First-principles data

Within DFT (r2SCAN), MnRh$_4$Ir [Cmmm] is found to have an ω$_p$ of 5.57 eV, a Fermi velocity v$_F$ (rms) of 4.16 ×10⁵ m/s, a ρλ of 7.26 ×10⁻¹⁶ Ω m², a smallest principal plasma frequency of 4.47 eV, a highest plasma frequency ω$_p$ in any direction of 6.07 eV and a ρ$_{0λ}$ along the best axis of 6.33 ×10⁻¹⁶ Ω m².
Within DFT (r2SCAN), Y$_3$Mg [Immm] is found to have an ω$_p$ of 2.60 eV, a Fermi velocity v$_F$ (rms) of 2.81 ×10⁵ m/s, a ρλ of 22.0 ×10⁻¹⁶ Ω m², a smallest principal plasma frequency of 2.24 eV, a highest plasma frequency ω$_p$ in any direction of 2.80 eV and a ρ$_{0λ}$ along the best axis of 19.7 ×10⁻¹⁶ Ω m².
Within DFT (r2SCAN), Sc6PdP2S3 [C2/m] is found to have an ω$_p$ of 2.68 eV, a Fermi velocity v$_F$ (rms) of 3.38 ×10⁵ m/s, a ρλ of 25.2 ×10⁻¹⁶ Ω m², a smallest principal plasma frequency of 2.09 eV, a highest plasma frequency ω$_p$ in any direction of 3.25 eV and a ρ$_{0λ}$ along the best axis of 19.2 ×10⁻¹⁶ Ω m².
Within DFT (r2SCAN), SrMgGaAl$_2$ [Imm2] is found to have an ω$_p$ of 4.28 eV, a Fermi velocity v$_F$ (rms) of 8.16 ×10⁵ m/s, a ρλ of 22.5 ×10⁻¹⁶ Ω m², a smallest principal plasma frequency of 3.01 eV, a highest plasma frequency ω$_p$ in any direction of 5.01 eV and a ρ$_{0λ}$ along the best axis of 16.9 ×10⁻¹⁶ Ω m².
LiCeCu$_2$P$_2$ [P$\bar{3}$m1] was studied in DFT (r2SCAN), where its ω$_p$ equals 1.19 eV, its Fermi velocity v$_F$ (rms) equals 1.79 ×10⁵ m/s, its ρλ equals 115 ×10⁻¹⁶ Ω m², its smallest principal plasma frequency equals 1.01 eV, its highest plasma frequency ω$_p$ in any direction equals 1.48 eV and its ρ$_{0λ}$ along the best axis equals 92.8 ×10⁻¹⁶ Ω m².
V$_6$Cr$_2$Ga [C2/m] was studied in DFT (r2SCAN), where its ω$_p$ equals 1.75 eV, its Fermi velocity v$_F$ (rms) equals 1.31 ×10⁵ m/s, its ρλ equals 23.6 ×10⁻¹⁶ Ω m², its smallest principal plasma frequency equals 1.67 eV, its highest plasma frequency ω$_p$ in any direction equals 1.80 eV and its ρ$_{0λ}$ along the best axis equals 22.4 ×10⁻¹⁶ Ω m².
La4IrPt [C2/m] was studied in DFT (r2SCAN), where its ω$_p$ equals 2.13 eV, its Fermi velocity v$_F$ (rms) equals 2.41 ×10⁵ m/s, its ρλ equals 28.6 ×10⁻¹⁶ Ω m², its smallest principal plasma frequency equals 2.11 eV, its highest plasma frequency ω$_p$ in any direction equals 2.17 eV and its ρ$_{0λ}$ along the best axis equals 26.6 ×10⁻¹⁶ Ω m².
Within DFT (r2SCAN), Sc$_6$Ru$_5$Rh [Immm] is found to have an ω$_p$ of 6.25 eV, a Fermi velocity v$_F$ (rms) of 6.49 ×10⁵ m/s, a ρλ of 8.85 ×10⁻¹⁶ Ω m², a smallest principal plasma frequency of 5.82 eV, a highest plasma frequency ω$_p$ in any direction of 6.92 eV and a ρ$_{0λ}$ along the best axis of 7.41 ×10⁻¹⁶ Ω m².
Within r2SCAN+rVV10, GaSnSe3 [Cmc21] is found to have an ω$_p$ of 2.00 eV, a Fermi velocity v$_F$ (rms) of 4.06 ×10⁵ m/s, a ρλ of 51.2 ×10⁻¹⁶ Ω m², a smallest principal plasma frequency of 0.90 eV, a highest plasma frequency ω$_p$ in any direction of 2.42 eV and a ρ$_{0λ}$ along the best axis of 34.4 ×10⁻¹⁶ Ω m².
Sr2AuIn5 [Cmcm] was studied in DFT (r2SCAN), where its ω$_p$ equals 3.25 eV, its Fermi velocity v$_F$ (rms) equals 5.55 ×10⁵ m/s, its ρλ equals 27.9 ×10⁻¹⁶ Ω m², its smallest principal plasma frequency equals 2.74 eV, its highest plasma frequency ω$_p$ in any direction equals 3.66 eV and its ρ$_{0λ}$ along the best axis equals 21.5 ×10⁻¹⁶ Ω m².
Within DFT (r2SCAN), Bi3SiO7 [P63] is found to have an ω$_p$ of 0.67 eV, a Fermi velocity v$_F$ (rms) of 1.12 ×10⁵ m/s, a ρλ of 136 ×10⁻¹⁶ Ω m², a smallest principal plasma frequency of 0.44 eV, a highest plasma frequency ω$_p$ in any direction of 0.76 eV and a ρ$_{0λ}$ along the best axis of 115 ×10⁻¹⁶ Ω m².
Na$_3$NpZr$_2$S$_6$ [C2/m] was studied in DFT (r2SCAN), where its ω$_p$ equals 2.03 eV, its Fermi velocity v$_F$ (rms) equals 3.06 ×10⁵ m/s, its ρλ equals 38.8 ×10⁻¹⁶ Ω m², its smallest principal plasma frequency equals 0.94 eV, its highest plasma frequency ω$_p$ in any direction equals 2.66 eV and its ρ$_{0λ}$ along the best axis equals 23.6 ×10⁻¹⁶ Ω m².
Within DFT (r2SCAN), ZrTiC$_2$ [R$\bar{3}$m] is found to have an ω$_p$ of 3.62 eV, a Fermi velocity v$_F$ (rms) of 6.71 ×10⁵ m/s, a ρλ of 26.3 ×10⁻¹⁶ Ω m², a smallest principal plasma frequency of 3.54 eV, a highest plasma frequency ω$_p$ in any direction of 3.76 eV and a ρ$_{0λ}$ along the best axis of 23.6 ×10⁻¹⁶ Ω m².
Within DFT (r2SCAN), BaPt$_4$Ga$_4$ [P4$_2$/nmc] is found to have an ω$_p$ of 3.89 eV, a Fermi velocity v$_F$ (rms) of 5.64 ×10⁵ m/s, a ρλ of 20.1 ×10⁻¹⁶ Ω m², a smallest principal plasma frequency of 3.52 eV, a highest plasma frequency ω$_p$ in any direction of 4.07 eV and a ρ$_{0λ}$ along the best axis of 18.6 ×10⁻¹⁶ Ω m².
MgTiIr4Zn2 [P4/mmm] was studied in DFT (r2SCAN), where its ω$_p$ equals 5.49 eV, its Fermi velocity v$_F$ (rms) equals 6.89 ×10⁵ m/s and its ρλ equals 11.9 ×10⁻¹⁶ Ω m².
Within DFT (r2SCAN), Zr6PtAs2 [P-62m] is found to have an ω$_p$ of 3.23 eV, a Fermi velocity v$_F$ (rms) of 3.59 ×10⁵ m/s, a ρλ of 17.4 ×10⁻¹⁶ Ω m², a smallest principal plasma frequency of 2.25 eV, a highest plasma frequency ω$_p$ in any direction of 4.59 eV and a ρ$_{0λ}$ along the best axis of 8.72 ×10⁻¹⁶ Ω m².